half-Heusler ScPtSb (F-43m) by PET-OMAD-S (machine-learned potential) => unit cell volume (Z = 4) 251.4 Å³
Zn3SSe2 (P3m1) by HSE06 => cell volume 132.5 Å³, number of formula units Z 1, volume per atom 22.08 Å³
LiAg4F5 (I4/m) by HSE06 (remark: doubtful: this method may have relaxed the cell to another structure than the given one) => conventional cell volume 282.2 Å³, number of atoms in the cell 20, volume per atom 14.11 Å³
CaB6 (Pm-3m) by CHGNet 0.3.0 (machine-learned potential) => volume of the unit cell 70.70 Å³, number of formula units Z 1
ZnLa (Pm-3m) by LDA => volume of the conventional unit cell 48.28 Å³, number of formula units Z 1
SnCs2H6 (P-3m1) by OFR2 => cell volume V (9 atoms) 156.9 Å³, volume per atom 17.43 Å³
SrC6 (Pm-3m) by MS2 => cell volume V 74.39 Å³, number of atoms in the cell 7
BiPd (P6_3/mmc) by r²SCAN+rVV10 => volume of the conventional unit cell (Z = 2) 89.12 Å³, volume per atom 22.28 Å³
Hf2WSi6 (C222) by rMS-RPBEl => unit cell volume 270.2 Å³, number of formula units Z 2, volume per atom 15.01 Å³
Zn5HgS6 (P3m1) by PBEsol => unit cell volume (Z = 1) 241.7 Å³
RbClO4 (I4_1/amd) by r²SCAN+rVV10 => cell volume (24 atoms) 377.8 Å³, volume per atom 15.74 Å³
LuRbF4 (R-3m) by r2SCAN => cell volume (hexagonal axes, 18 atoms) 295.2 Å³, volume per atom 16.40 Å³
PdRhSr4 (C2/c) by r2SCAN => conventional cell volume 796.3 Å³, number of atoms in the cell 24
ordered K0.5Rb0.5AlO2 (I-4) by MS1 => unit cell volume 244.1 Å³, number of atoms in the cell 16
SbC2H2I3 (R-3m) by r²SCAN+D4 => unit cell volume (hexagonal axes) 650.6 Å³, number of atoms in the cell 24
Pd (Fm-3m) by EAM (force field) => volume of the conventional unit cell (4 atoms) 58.86 Å³